DFT results

## AlBrCl$_4$Sb$_2$Te$_2$ (space group C2/c)
r2SCAN+rVV10 results
electron mass (along b): 0.12 m_e
electron mass (along c): 0.22 m_e

## C3H7ClOSn (space group P21/c)
r2SCAN+rVV10 results
electron mass (along c): 0.84 m_e
electron mass (along b): 1.2 m_e